* Cr-Mn-Co compound CrMn5Co6 in Immm: r²SCAN magnetic moment per atom 1.88 μ_B/atom
* Ni-Sn compound Ni3Sn in P6_3/mmc, (0001) in-plane biaxial strain of -0.8%: HSE06 (remark: without LO-TO splitting) highest optical phonon frequency at Γ 268 cm-1
* yttrium hypocarbide electride: HSE12s lowest optical phonon frequency at Γ (imaginary shown as negative) 130.8 cm-1
* Ca4HgSe5 (calcium mercury selenide) in R-3m: r²SCAN formation energy per atom -1.84 eV atom⁻¹
* LaScC2 (lanthanum scandium carbide) in Pnma: r2SCAN+rVV10 formation energy per atom -0.35 eV atom⁻¹
* BaLiSF in P4/nmm: HSE06 theoretical smallest direct gap 4.62 eV, theoretical fundamental gap including spin–orbit effects 4.58 eV
* α-quartz germanium(IV) oxide in P3_121, pair made of a vacant oxygen site and a phosphorus-for-germanium substitution (Va_{O}–P_{Ge}): HSE06 (remark: P_Ge–v_O(+3) has rearranged away from the named sites; P_Ge–v_O(+3) may not be converged; shallow levels aren't counted) most positive stable charge state 3 e
* YScBiTe (yttrium scandium bismuth telluride) in R3m: r2SCAN+rVV10 average Bader charge of Y 1.55 e, average Bader charge of Sc 1.57 e, average Bader charge of Bi -1.68 e, average Bader charge of Te -1.44 e
* K2Cd2O3 (potassium cadmium oxide) in P2_1/c, temperature: 300 K: r²SCAN frequency at 50% cumulative lattice thermal conductivity 73 cm-1, frequency at 90% cumulative lattice thermal conductivity 362 cm-1
* CaBiIrO6 (calcium bismuth iridium oxide) in P-31c: HSE06 theoretical band gap 0.15 eV
* Hf2TaFe in P4/mmm: r²SCAN interband ε2 at 3 eV 17, interband ε2 at 5 eV 12
* Nb-Co-Ru compound Nb6CoRu in Pm-3: r²SCAN (remark: metallic, and in good metals electrons carry most of the heat) K/G 2.62, longitudinal wave velocity 5.86 km/s, sound velocity vT (shear mode) 2.94 km/s, mean sound velocity vm 3.30 km/s, Debye temperature θD 385 K, minimum lattice thermal conductivity 1.0 W/mK